DFT results

Task: estimate the r2SCAN+SOC result for holes in AuTmGe (No. 186) (remark: The undoped crystal's own electrons and holes change the coefficient by 10 μV/K or more up to 10²⁰ per cm³ at 300 K, up to 10²⁰ at 600 K and up to 10²⁰ at 900 K, and the second set's often at heavier doping and lower temperature too. Those values, of which some even have their sign reversed, hang on the overlap, and on giving electrons and holes the same relaxation time. r2SCAN can close a real gap).
Answer: thermoelectric power (TEP) at 900 K with doping of 1e+18 per cubic centimetre -30 μV/K, thermoelectric power (TEP) at 900 K with doping of 1e+19 per cubic centimetre -29 μV/K, thermoelectric power (TEP) at 900 K with doping of 1e+20 per cubic centimetre -15 μV/K and thermoelectric power (TEP) at 900 K with doping of 1e+21 per cubic centimetre 50 μV/K

Q: What does r2SCAN+SOC give for conduction electrons in walstromite (Ca₂BaSi₃O₉)?
A: The thermoelectric power (TEP) at 900 K with doping of 1e+18 per cubic centimetre is -536 μV/K, the thermoelectric power (TEP) at 900 K with doping of 1e+19 per cubic centimetre is -339 μV/K and the thermoelectric power (TEP) at 900 K with doping of 1e+20 per cubic centimetre is -157 μV/K.

Task: estimate the r2SCAN+SOC result for holes in SnCuLa₃Se₇ (No. 173).
Answer: thermoelectric power (TEP) at 900 K with doping of 1e+18 per cubic centimetre 685 μV/K, thermoelectric power (TEP) at 900 K with doping of 1e+19 per cubic centimetre 488 μV/K, thermoelectric power (TEP) at 900 K with doping of 1e+20 per cubic centimetre 292 μV/K and thermoelectric power (TEP) at 900 K with doping of 1e+21 per cubic centimetre 105 μV/K

Task: estimate the HSE06+SOC result for conduction electrons in MoZnMg₂O₆ (No. 146).
Answer: thermoelectric power (TEP) at 900 K with doping of 1e+18 per cubic centimetre -837 μV/K, thermoelectric power (TEP) at 900 K with doping of 1e+19 per cubic centimetre -639 μV/K, thermoelectric power (TEP) at 900 K with doping of 1e+20 per cubic centimetre -440 μV/K and thermoelectric power (TEP) at 900 K with doping of 1e+21 per cubic centimetre -240 μV/K

Q: What does HSE06+SOC give for conduction electrons in SnIn₂O₅ (No. 63)?
A: The thermoelectric power (TEP) at 900 K with doping of 1e+18 per cubic centimetre is -457 μV/K, the thermoelectric power (TEP) at 900 K with doping of 1e+19 per cubic centimetre is -263 μV/K and the thermoelectric power (TEP) at 900 K with doping of 1e+20 per cubic centimetre is -101 μV/K.

Q: What does r2SCAN+SOC give for conduction electrons in SnYF₇ (No. 14)?
A: The thermoelectric power (TEP) at 900 K with doping of 1e+18 per cubic centimetre is -610 μV/K, the thermoelectric power (TEP) at 900 K with doping of 1e+19 per cubic centimetre is -412 μV/K, the thermoelectric power (TEP) at 900 K with doping of 1e+20 per cubic centimetre is -221 μV/K and the thermoelectric power (TEP) at 900 K with doping of 1e+21 per cubic centimetre is -57 μV/K.

Task: estimate the HSE06+SOC result for holes in AgPN₂ (No. 122).
Answer: thermoelectric power (TEP) at 900 K with doping of 1e+18 per cubic centimetre 823 μV/K, thermoelectric power (TEP) at 900 K with doping of 1e+19 per cubic centimetre 624 μV/K, thermoelectric power (TEP) at 900 K with doping of 1e+20 per cubic centimetre 428 μV/K and thermoelectric power (TEP) at 900 K with doping of 1e+21 per cubic centimetre 240 μV/K

Q: What does HSE06+SOC give for holes in BaBiO₅As (No. 2)?
A: The thermoelectric power (TEP) at 900 K with doping of 1e+18 per cubic centimetre is 737 μV/K, the thermoelectric power (TEP) at 900 K with doping of 1e+19 per cubic centimetre is 539 μV/K, the thermoelectric power (TEP) at 900 K with doping of 1e+20 per cubic centimetre is 341 μV/K and the thermoelectric power (TEP) at 900 K with doping of 1e+21 per cubic centimetre is 150 μV/K.

Task: estimate the r2SCAN+SOC result for electrons in Zn2Te3O8 (C2/c).
Answer: thermoelectric power (TEP) at 900 K with doping of 1e+18 per cubic centimetre -763 μV/K, thermoelectric power (TEP) at 900 K with doping of 1e+19 per cubic centimetre -564 μV/K, thermoelectric power (TEP) at 900 K with doping of 1e+20 per cubic centimetre -366 μV/K and thermoelectric power (TEP) at 900 K with doping of 1e+21 per cubic centimetre -166 μV/K

Q: What does r2SCAN+SOC give for holes in AsP₃ (No. 8) (remark: The undoped crystal's own electrons and holes change the coefficient by 10 μV/K or more up to 10¹⁹ per cm³ at 300 K, up to 10²⁰ at 600 K and up to 10²⁰ at 900 K, and the second set's often at heavier doping and lower temperature too. Those values, of which some even have their sign reversed, hang on the gap, and on giving electrons and holes the same relaxation time. r2SCAN usually makes a gap too narrow. HSE06 gives these bands a gap of 0.55 eV)?
A: The thermoelectric power (TEP) at 900 K with doping of 1e+18 per cubic centimetre is -104 μV/K, the thermoelectric power (TEP) at 900 K with doping of 1e+19 per cubic centimetre is -85 μV/K, the thermoelectric power (TEP) at 900 K with doping of 1e+20 per cubic centimetre is 79 μV/K and the thermoelectric power (TEP) at 900 K with doping of 1e+21 per cubic centimetre is 72 μV/K.

Task: estimate the r2SCAN+SOC result for conduction electrons in MoAl₂O₆ (No. 136) (remark: The undoped crystal's own electrons and holes change the coefficient by 10 μV/K or more up to 10¹⁸ per cm³ at 900 K, and the second set's often at heavier doping and lower temperature too. Those values hang on the gap, and on giving electrons and holes the same relaxation time. r2SCAN usually makes a gap too narrow. HSE06 gives these bands a gap of 2.21 eV).
Answer: thermoelectric power (TEP) at 900 K with doping of 1e+18 per cubic centimetre -662 μV/K, thermoelectric power (TEP) at 900 K with doping of 1e+19 per cubic centimetre -480 μV/K, thermoelectric power (TEP) at 900 K with doping of 1e+20 per cubic centimetre -286 μV/K and thermoelectric power (TEP) at 900 K with doping of 1e+21 per cubic centimetre -118 μV/K

Q: What does HSE06+SOC give for holes in SrCa2Te3 (P-3m1)?
A: The thermoelectric power (TEP) at 900 K with doping of 1e+18 per cubic centimetre is 592 μV/K, the thermoelectric power (TEP) at 900 K with doping of 1e+19 per cubic centimetre is 395 μV/K and the thermoelectric power (TEP) at 900 K with doping of 1e+20 per cubic centimetre is 205 μV/K.

Task: estimate the r2SCAN+SOC result for holes in NbNaS₂ (No. 194) (remark: The undoped crystal's own electrons and holes change the coefficient by 10 μV/K or more up to 10¹⁹ per cm³ at 900 K, and the second set's often at heavier doping and lower temperature too. Those values hang on the gap, and on giving electrons and holes the same relaxation time. r2SCAN usually makes a gap too narrow. HSE06 gives these bands a gap of 1.12 eV).
Answer: thermoelectric power (TEP) at 900 K with doping of 1e+19 per cubic centimetre 376 μV/K, thermoelectric power (TEP) at 900 K with doping of 1e+20 per cubic centimetre 213 μV/K and thermoelectric power (TEP) at 900 K with doping of 1e+21 per cubic centimetre 119 μV/K

Q: What does HSE06+SOC give for holes in Sn₅Se₇ (No. 12)?
A: The thermoelectric power (TEP) at 900 K with doping of 1e+20 per cubic centimetre is 15 μV/K and the thermoelectric power (TEP) at 900 K with doping of 1e+21 per cubic centimetre is 25 μV/K.

Q: What does r2SCAN+SOC give for holes in ordered Cd₀.₅Zn₀.₅S (No. 115)?
A: The thermoelectric power (TEP) at 900 K with doping of 1e+18 per cubic centimetre is 732 μV/K, the thermoelectric power (TEP) at 900 K with doping of 1e+19 per cubic centimetre is 534 μV/K, the thermoelectric power (TEP) at 900 K with doping of 1e+20 per cubic centimetre is 340 μV/K and the thermoelectric power (TEP) at 900 K with doping of 1e+21 per cubic centimetre is 168 μV/K.

Q: What does HSE06+SOC give for conduction electrons in CuLaBaS₃ (No. 62)?
A: The thermoelectric power (TEP) at 900 K with doping of 1e+18 per cubic centimetre is -603 μV/K, the thermoelectric power (TEP) at 900 K with doping of 1e+19 per cubic centimetre is -405 μV/K, the thermoelectric power (TEP) at 900 K with doping of 1e+20 per cubic centimetre is -212 μV/K and the thermoelectric power (TEP) at 900 K with doping of 1e+21 per cubic centimetre is -56 μV/K.

Q: What does r2SCAN+SOC give for conduction electrons in CaSrGe (No. 62) (remark: The undoped crystal's own electrons and holes change the coefficient by 10 μV/K or more up to 10¹⁸ per cm³ at 900 K, and the second set's often at heavier doping and lower temperature too. Those values hang on the gap, and on giving electrons and holes the same relaxation time. r2SCAN usually makes a gap too narrow)?
A: The thermoelectric power (TEP) at 900 K with doping of 1e+18 per cubic centimetre is -354 μV/K, the thermoelectric power (TEP) at 900 K with doping of 1e+19 per cubic centimetre is -344 μV/K, the thermoelectric power (TEP) at 900 K with doping of 1e+20 per cubic centimetre is -187 μV/K and the thermoelectric power (TEP) at 900 K with doping of 1e+21 per cubic centimetre is -107 μV/K.

Q: What does HSE06+SOC give for holes in K₃SeO₄F (No. 140)?
A: The thermoelectric power (TEP) at 900 K with doping of 1e+18 per cubic centimetre is 845 μV/K, the thermoelectric power (TEP) at 900 K with doping of 1e+19 per cubic centimetre is 646 μV/K, the thermoelectric power (TEP) at 900 K with doping of 1e+20 per cubic centimetre is 448 μV/K and the thermoelectric power (TEP) at 900 K with doping of 1e+21 per cubic centimetre is 248 μV/K.

Task: estimate the HSE06+SOC result for conduction electrons in InKRb₂F₆ (No. 14).
Answer: thermoelectric power (TEP) at 900 K with doping of 1e+18 per cubic centimetre -562 μV/K, thermoelectric power (TEP) at 900 K with doping of 1e+19 per cubic centimetre -365 μV/K and thermoelectric power (TEP) at 900 K with doping of 1e+20 per cubic centimetre -179 μV/K

Task: estimate the r2SCAN+SOC result for holes in AlKAs₂O₇ (No. 2) (remark: The holes are so heavy that they may hop rather than move in bands, which the calculation assumes).
Answer: thermoelectric power (TEP) at 900 K with doping of 1e+18 per cubic centimetre 795 μV/K, thermoelectric power (TEP) at 900 K with doping of 1e+19 per cubic centimetre 597 μV/K, thermoelectric power (TEP) at 900 K with doping of 1e+20 per cubic centimetre 398 μV/K and thermoelectric power (TEP) at 900 K with doping of 1e+21 per cubic centimetre 199 μV/K

Task: estimate the HSE06+SOC result for conduction electrons in ZnSiO₃ (zinc metasilicate) (No. 72).
Answer: thermoelectric power (TEP) at 900 K with doping of 1e+18 per cubic centimetre -533 μV/K, thermoelectric power (TEP) at 900 K with doping of 1e+19 per cubic centimetre -336 μV/K and thermoelectric power (TEP) at 900 K with doping of 1e+20 per cubic centimetre -154 μV/K

Q: What does HSE06+SOC give for holes in TeSe₂ (No. 5)?
A: The thermoelectric power (TEP) at 900 K with doping of 1e+18 per cubic centimetre is 672 μV/K, the thermoelectric power (TEP) at 900 K with doping of 1e+19 per cubic centimetre is 492 μV/K, the thermoelectric power (TEP) at 900 K with doping of 1e+20 per cubic centimetre is 297 μV/K and the thermoelectric power (TEP) at 900 K with doping of 1e+21 per cubic centimetre is 118 μV/K.

Q: What does HSE06+SOC give for electrons in GeSe2 (Ibam)?
A: The thermoelectric power (TEP) at 900 K with doping of 1e+18 per cubic centimetre is -542 μV/K, the thermoelectric power (TEP) at 900 K with doping of 1e+19 per cubic centimetre is -346 μV/K and the thermoelectric power (TEP) at 900 K with doping of 1e+20 per cubic centimetre is -166 μV/K.

Q: What does HSE06+SOC give for holes in Ir₅Mg₂SiB₂ (No. 127)?
A: The thermoelectric power (TEP) at 900 K with doping of 1e+18 per cubic centimetre is 10 μV/K, the thermoelectric power (TEP) at 900 K with doping of 1e+19 per cubic centimetre is 10 μV/K and the thermoelectric power (TEP) at 900 K with doping of 1e+20 per cubic centimetre is 9 μV/K.